formula, symmetry, case, functional, peak p-type ZT at 900 K with the lattice thermal conductivity scaled from 300 K
Ag2MgGeSe4, I-42m, "temperature: 900, bands: hse06, carriers: holes, doping: 19", "derived from AMSET without the carriers' screening of phonons (r²SCAN's bands fitted to HSE06's, with spin-orbit coupling), and from the phonons' Boltzmann equation (r²SCAN)", 1.70